Calculated properties

Q: What does r²SCAN give for Hg5Zn3S8 (I-4m2, tetragonal)?
A: The magnetic moment per formula unit is 0.00 μB.

Task: estimate the r²SCAN result for Mn2Fe2CoAl2 (I4/mmm, tetragonal).
Answer: total spin moment 0.00 μB/formula unit

Task: estimate the GGA-PBEsol result for Nb2TiVO8 (Cmm2, orthorhombic) (remark: another spin order may be lower).
Answer: net moment 2.92 μB per formula unit

Q: What does r²SCAN give for YbRh2Si2 (I4/mmm, tetragonal)?
A: The total magnetic moment is 0.24 μB per formula unit.

Task: estimate the LAK result for Ba2CrTaSO5 (I4mm) (remark: not the ground state).
Answer: net magnetic moment 3.00 μB/formula unit

Task: estimate the r2SCAN+U+rVV10 result for NaTlNiCl6 (P-31c).
Answer: total magnetic moment 2.00 μB per formula unit

Task: estimate the DFT-LDA result for LaCoPO (P4/nmm).
Answer: magnetic moment 0.51 μB/formula unit

Q: What does r2SCAN+rVV10 give for PdCl2 (R-3m, rhombohedral)?
A: The magnetic moment is 0.00 μB/formula unit.

Task: estimate the r²SCAN result for LiSiC (P-3m1, trigonal).
Answer: total spin moment 0.00 μB/formula unit

Task: estimate the r2SCAN+U result for Fe2BP3O12 (P63/m, hexagonal).
Answer: magnetic moment per formula unit 0.00 μB

Task: estimate the r2SCAN+rVV10 result for SrLa3Te4 (R-3m).
Answer: net moment per formula unit 0.00 μB

Q: What does DFT-LDA give for Ba2SrIrO6 (Fm-3m) (remark: not the ground state)?
A: The net magnetic moment is 1.83 μB per formula unit.